Calculated properties

[PBEsol+DMFT] Ta2W3CrN6 (C2/m): coefficient of the T-linear term in the electronic heat capacity = 13.97 mJ/(mol K²)